DFT results

compound & symmetry & method & calculated offset of the absorption onset above the band gap [eV] & E$_{onset}$ (direct absorption, α = 10/μm) [eV] & absorption coefficient at 589 nm from direct transitions [per μm] & η$_{max}$ of an ideal 0.5 μm thick solar cell (direct transitions only) [%] \\
\hline
CoAuO$_{2}$ & P6$_{3}$/mmc, #194 & r²SCAN+U shifted to the HSE06 gap & 0.90 & 2.32 & 0.00 & 8.7 \\
Li$_{3}$RaP$_{2}$ & C2/m, #12 & r²SCAN shifted to the HSE06 gap & 0.62 & 2.64 & 6.1 & 17.6 \\
Y$_{7}$CoCl$_{12}$ & R$\bar{3}$, #148 & r²SCAN+rVV10 shifted to the HSE06 gap & 0.03 & 1.03 & 19 & 24.1 \\
Ca$_{2}$MoN$_{3}$ & P$\bar{1}$, #2 & r²SCAN shifted to the HSE06 gap & 0.17 & 2.59 & 1.6 & 19.7 \\